First-principles data

tetragonal Sr₂Pb₂ErCu₃O₈ (P4/mmm) by r²SCAN+U → net non-4f magnetic moment 0.00 μB per formula unit